DFT results

KNaO4S (P3m1, trigonal) by r2SCAN → electron density of states mass 0.56 m_e, effective density of conduction states at 300 K 1e+19 per cm³, distance to the next conduction band 2.68 eV, hole mass 7.0 m_e, hole density of states mass 21 m_e, effective density of valence states at 300 K 2.4e+21 per cm³
B3Ca4O10Pr (Cm, monoclinic) by PBEsol → energy of formation -3.0 eV/atom
In5Ni2Sc4 (P2/m, monoclinic) by r2SCAN → mean Bader basin volume (Sc) 12.0 Å³, mean Bader basin volume (Ni) 19.1 Å³, mean Bader basin volume (In) 27.5 Å³
AlCu2Pd8 (C2/m, monoclinic) by r2SCAN → reflectance (450 nm) 58 %, reflectance (550 nm) 62 %, reflectance (633 nm) 65 %, reflectance (650 nm) 66 %
BHf4N3(110) slab (Pm-3m, cubic), terminated by half a plane of Hf2N2 over Hf2BN by r2SCAN → surface energy 2.5 J/m2
ordered Mg0.25Cd0.25Zn0.5S (Cm, monoclinic), +2.4% biaxial strain in the (001) plane by HISS → theoretical band gap 3.5 eV
ScFeRh2Sb2 (Pmn21) by r2SCAN → states at Fermi level with spin-orbit coupling 0.33 per eV per atom
graphite (C) (P63/mmc), at 600 K by r2SCAN+rVV10 → median speed (heat carriers along the best direction) 8.6 km/s, median lifetime (heat carriers along the best direction) 3.6 ps
Eu2Li (I4/mmm, tetragonal) by r2SCAN → electrons per atom (filled shells, Eu 5d) 1.5, band centre from the Fermi level (filled shells, Eu 5d) -0.86 eV, electrons per atom (filled shells, Eu 4f) 6.9, band centre from the Fermi level (filled shells, Eu 4f) -0.46 eV
As2LuRbS7 (C2, monoclinic) by r2SCAN+rVV10 → field gradient Vzz (Rb) 2.69 ×10²¹ V/m², field gradient's asymmetry (Rb) 0.49, quadrupole coupling size (Rb) 8.70 MHz, highest NQR line (Rb) 4.52 MHz, field gradient Vzz (Lu) -5.21 ×10²¹ V/m², field gradient's asymmetry (Lu) 0.30
Ba2S3 (Cm, monoclinic) by r2SCAN+rVV10 shifted to the HSE06 gap → onset of direct absorption at 1 per μm 3.09 eV, theoretical onset above band gap 0.18 eV, onset of direct absorption at 10 per μm 3.35 eV, direct absorption at 589 nm 0.00 per μm, efficiency of an ideal solar cell 0.5 μm thick by direct absorption 3.7 %
α-SnWO4(010) with a trigonal GeO2(10-10) overlayer by r2SCAN+rVV10 → work of separation 1.44 J/m², shortest distance across 1.99 Å
Cl6InKTl2 (R-3, rhombohedral) by HSE06 → theoretical least direct gap 5.02 eV, theoretical band gap with spin-orbit coupling 4.75 eV, theoretical least direct gap with spin-orbit coupling 4.81 eV
ilmenite FeO3Ti (R-3, rhombohedral) by rev-vdW-DF2 → elastic constant C33 251 GPa, elastic constant C44 35.9 GPa, elastic constant C66 75.6 GPa
AlO6Sc3 (R-3, rhombohedral) by PBEsol → bulk modulus 189 GPa
La3Ru2 (R-3c, rhombohedral) by r2SCAN → energy of formation -0.2 eV/atom